GaAl2P3 (P3m1) by PET-OMAD-S+D3(BJ) (machine-learned potential) -> unit-cell volume (Z = 1) 119.0 Å³, volume per atom 19.83 Å³
RhRuMnHf (F-43m, no. 216) by DFT-LDA -> cell volume (Z = 4) 232.5 Å³
AuTi<sub>4</sub>Hf<sub>2</sub>Sb (Pm, no. 6) by DFT (PBEsol) -> conventional cell volume 142.5 Å³, number of formula units Z 1
CuPt-ordered Ga<sub>0.5</sub>Al<sub>0.5</sub>As (R3m, no. 160) by DFT (PBEsol) -> unit cell volume (hexagonal axes) 276.0 Å³, number of atoms in the cell 12
Ir<sub>7</sub>Y<sub>4</sub>Si<sub>6</sub> (Im-3m, no. 229) by r2SCAN meta-GGA -> volume of the unit cell (34 atoms) 563.0 Å³
SnGeSi2O8 (P1) by PET-OMAD-S (machine-learned potential) -> unit cell volume 212.7 Å³, number of formula units Z 1, volume per atom 17.73 Å³
Zr3Mo2CrN6 (P3m1) by SevenNet-l3i5 (machine-learned potential) (remark: not the ground state) -> unit cell volume (Z = 1) 133.0 Å³
anti-CdI2-type tantalum hemicarbide by HSE12s -> unit cell volume (3 atoms) 41.11 Å³